When MgTi4Rh5 intermetallic (P4/mmm) is calculated with DFT (r2SCAN), the volume of the unit cell is 147.9 Å³ and the number of formula units Z is 1.
When ordered CdSe0.5Te0.5 (Pmc2_1) is calculated with DFT (r2SCAN), the cell volume is 255.6 Å³ and the number of atoms in the cell is 8.
We ran DFT (r2SCAN) on LaAl intermetallic (Pbcm) and found that its conventional cell volume (Z = 8) is 427.4 Å³ and its volume per atom is 26.71 Å³.
We ran DFT (r2SCAN) on Mo3Ge2N2 (Pbcm) and found that its volume of the unit cell (56 atoms) is 726.3 Å³.
We ran DFT (r2SCAN) on In5N2PAs2 (Cm) and found that its volume of the conventional unit cell (20 atoms) is 438.7 Å³ and its volume per atom is 21.93 Å³.
When InSbS3 (C2/m) is calculated with PET-OMAD-S+D3(BJ) (machine-learned potential), the unit cell volume (20 atoms) is 452.1 Å³.
When PtS2 (P-3m1) is calculated with vdW-DF-cx, the cell volume (3 atoms) is 52.03 Å³.
We ran r²SCAN+rVV10 on Cr3BS6 (Pnma) and found that its unit cell volume (Z = 4) is 650.0 Å³ and its volume per atom is 16.25 Å³.
We ran DFT (r2SCAN) on SnSi3Ge4 (Amm2) and found that its unit cell volume is 368.1 Å³ and its number of atoms in the cell is 16.
When the lead magnesium oxide PbMg2O4 (Imma) is calculated with DFT (r2SCAN), the unit cell volume is 344.7 Å³ and the number of atoms in the cell is 28.
When LiMg2AlS4 (P3m1) is calculated with DFT (r2SCAN), the volume of the unit cell (8 atoms) is 150.2 Å³.
When TiRuGa intermetallic (P-62m) is calculated with r²SCAN+SOC, the unit cell volume (9 atoms) is 132.0 Å³ and the volume per atom is 14.67 Å³.
We ran r²SCAN+rVV10 on ordered WS0.5Se1.5 (P3m1) and found that its cell volume is 119.9 Å³ and its number of atoms in the cell is 6.
When HfInPo (P-3m1) is calculated with r²SCAN+rVV10, the cell volume is 177.7 Å³ and the number of atoms in the cell is 6.
We ran DFT (r2SCAN) on the yttrium aluminum nitride YAl3N4 (R3m) and found that its volume of the unit cell (hexagonal axes) is 291.7 Å³ and its number of atoms in the cell is 24.
When Sc4Se3S (Pm-3m) is calculated with r²SCAN+rVV10, the conventional cell volume is 156.3 Å³ and the number of atoms in the cell is 8.
We ran r²SCAN+rVV10 on Ba7Sb2Te4 (P1) and found that its conventional cell volume (13 atoms) is 557.3 Å³ and its volume per atom is 42.87 Å³.
We ran MACE-MPA-0 (machine-learned potential) on VHf2NbO8 (Cmm2) and found that its conventional cell volume is 295.1 Å³ and its number of atoms in the cell is 24.
We ran PBE+D3(BJ) on Bi2SbTe3 (P3m1) and found that its cell volume V is 390.9 Å³, its number of atoms in the cell is 12 and its volume per atom is 32.58 Å³.
When the indium aluminum gallium oxide InAl2GaO6 (R3) is calculated with PBE+D3, the unit-cell volume (hexagonal axes) is 298.5 Å³ and the number of formula units Z is 3.
We ran DFT (PBE) on the magnesium tantalum osmium carbide MgTaOs2C4 (P4mm) and found that its volume of the conventional unit cell (8 atoms) is 96.20 Å³.
When the yttrium copper telluride YCu3Te3 (Pnnm) is calculated with DFT (r2SCAN), the unit cell volume is 674.5 Å³, the number of atoms in the cell is 28 and the volume per atom is 24.09 Å³.
We ran r²SCAN+rVV10 on the copper hafnium sulfide Cu4HfS4 (I-42m) and found that its unit cell volume is 322.9 Å³, its number of atoms in the cell is 18 and its volume per atom is 17.94 Å³.
We ran MACE-MPA-0 (machine-learned potential) on MnFe2Sn3 (Cmmm) and found that its unit cell volume (Z = 2) is 219.1 Å³.
When Ta2NiIrPt2Zn2 (C222) is calculated with r²SCAN+rVV10, the cell volume (Z = 2) is 231.6 Å³ and the volume per atom is 14.48 Å³.
When the barium silver copper bromide BaAgCuBr5 (C2/c) is calculated with r²SCAN+U+rVV10, the conventional cell volume is 956.8 Å³ and the number of atoms in the cell is 32.
When CuAgHgSiS4 (I-4) is calculated with DFT (r2SCAN), the cell volume V (Z = 2) is 331.1 Å³.
We ran DFT (PBEsol) on L12-ordered CuAu3 and found that its unit cell volume is 62.72 Å³ and its number of formula units Z is 1.
When HgInBF4 (C2/m) is calculated with r²SCAN+rVV10, the volume of the unit cell is 462.0 Å³ and the number of atoms in the cell is 28.
We ran PET-MAD-S 1.6 (machine-learned potential) on Ga5BN4As2 (P3m1) and found that its unit-cell volume is 160.3 Å³ and its number of atoms in the cell is 12.
We ran PET-OMat-S (machine-learned potential) on Al3PSb2 (P3m1) and found that its volume of the unit cell is 161.5 Å³, its number of atoms in the cell is 6 and its volume per atom is 26.92 Å³.
When the lithium strontium tin telluride Li2Sr2Sn2Te5 (P-3m1) is calculated with r²SCAN+rVV10, the cell volume V is 345.1 Å³, the number of atoms in the cell is 11 and the volume per atom is 31.37 Å³.